[r²SCAN+U] monoclinic CaSnVO5 (C2/c): absolute value of the spin moment μS at the V site (SOC included) = 0.72 Bohr magnetons
[r²SCAN+U] trigonal RbNaNpF6 (P-31c): absolute value of the spin moment μS at the Np site (SOC included) = 2.45 Bohr magnetons, net μ_spin (SOC) = 2.87 μB per formula unit
[r²SCAN+rVV10] Na2UI6 (R-3): absolute value of the spin moment μS at the U site (SOC included) = 1.93 Bohr magnetons
[DFT-r2SCAN] cubic Cs4SrNp3O12 (Im-3m): absolute value of the spin moment μS at the Np site (SOC included) = 0.89 Bohr magnetons
[DFT-r2SCAN] cubic La21Fe8Sn7C12 (Fm-3m): absolute value of the spin moment μS at the Fe site (SOC included) = 1.79 Bohr magnetons
[r²SCAN+U+rVV10] monoclinic TlWBr6 (C2/c): absolute value of the spin moment μS at the W site (SOC included) = 0.74 Bohr magnetons
[DFT-r2SCAN] Y2Zr2GaSb (I4mm): absolute value of the spin moment μS at the Y site (SOC included) = 0.24 Bohr magnetons, absolute value of the spin moment μS at the Zr site (SOC included) = 0.51 Bohr magnetons, net μ_spin (SOC) = 2.82 μB per formula unit
[r²SCAN+rVV10] monoclinic Na3YTi2Te6 (C2/m): absolute value of the spin moment μS at the Ti site (SOC included) = 0.94 Bohr magnetons, net μ_spin (SOC) = 2.01 μB per formula unit
[r²SCAN+U+rVV10] rhombohedral PbMnCl6 (R-3m): absolute value of the spin moment μS at the Mn site (SOC included) = 3.15 Bohr magnetons
[r²SCAN+U] Cs2CeNp3O12 (R-3m): absolute value of the spin moment μS at the Np site (SOC included) = 0.95 Bohr magnetons, net μ_spin (SOC) = 0.95 μB per formula unit
[r²SCAN+U+rVV10] MnV5I12 (C2/m): absolute value of the spin moment μS at the Mn site (SOC included) = 4.64 Bohr magnetons, absolute value of the spin moment μS at the V site (SOC included) = 2.71 Bohr magnetons, net μ_spin (SOC) = 20.01 μB per formula unit
[DFT-r2SCAN] orthorhombic Li2PaSe3 (Immm): absolute value of the spin moment μS at the Pa site (SOC included) = 0.90 Bohr magnetons
[DFT-r2SCAN] tetragonal Hf2Co (I4/mcm): absolute value of the spin moment μS at the Co site (SOC included) = 0.73 Bohr magnetons
[r²SCAN+rVV10] orthorhombic Cs2PaSe3 (Cmcm): absolute value of the spin moment μS at the Pa site (SOC included) = 0.75 Bohr magnetons, net μ_spin (SOC) = 0.97 μB per formula unit
[r²SCAN+rVV10] PaCCl (C2/m): absolute value of the spin moment μS at the Pa site (SOC included) = 0.36 Bohr magnetons
[r²SCAN+rVV10] KLiPuBr5 (C2/c): absolute value of the spin moment μS at the Pu site (SOC included) = 4.64 Bohr magnetons, net μ_spin (SOC) = 4.86 μB per formula unit